Simulation summary

When RbCl5 (P63/mmc) is calculated with HSE06, on the structure from r2SCAN+rVV10, of the electrons alone, at long wavelengths, the n (HSE06) is 1.915 and the Δn (HSE06) is 1.111. We ran a learned potential, quasi-harmonic to first order, on a structure that the potential relaxed and DFT didn't on Tb2Rh3In (P-3m1) and found that its average linear thermal expansion coefficient at 300 K (machine-learning potential) is 10.3 ppm/K, its MLIP-predicted mean CLTE, 300 K to 1000 K is 10.5 ppm/K, its Grüneisen parameter γ at 300 K (MLIP) is 1.83, its (∂P/∂T)_V at 300 K from a machine-learned interatomic potential is 4.01 MPa/K, its αa(300 K) from a machine-learned interatomic potential is 12.1 ppm/K and its linear thermal expansion coefficient along the b axis at 300 K from a machine-learned potential is 12.1 ppm/K. When ScGaN2 (P3m1) (under biaxial strain of +2% in the (0001) plane) is calculated with MACE-MPA-0 (machine-learned potential), the average volume per atom is 13 Å³ per atom. When Tl2Ba4Cu2O9 (Pmmm) is calculated with r2SCAN meta-GGA, the magnetic moment is 0.0 μB/atom. When ZnThTeO6 (P-31c) is calculated with HSE06 hybrid DFT, the ΔEf is -2.1 eV per atom. We ran HSE06@PBE on a sheet of 2H-WTe2 (P63/mmc) (4 layers) and found that its computed lowest direct bandgap is 1.539 eV. When rock-salt SrSe (Fm-3m) (+1.5% biaxial strain in the (001) plane) is calculated with WC, the E_strain is 4.618 meV/atom and the mean in-plane stress σ∥ (positive = tensile) is 1.596 GPa. When AgReO2F4 (P-421m) is calculated with HSE06 hybrid DFT, the computed min. direct gap is 3.47 eV. When the (110) facet of zincblende AlP (F-43m) (film thickness 7.7 Å) is calculated with DFT (PBEsol), the surface electron affinity is 4.5 eV. When Zn2ThSe4 (Cccm) is calculated with r2SCAN+rVV10, the shear modulus of elasticity is 35 GPa and the elastic modulus is 90 GPa. We ran r2SCAN meta-GGA on TiCoSi (Pnma) and found that its average volume per atom is 13 Å³ per atom. We ran r2SCAN meta-GGA on La5In3Br (P63/mcm) and found that its volumetric mass density is 6.37 g/cm3, its cohesion energy is 3.97 eV per atom and its electronic DOS g(EF) is 0.87 per eV per atom.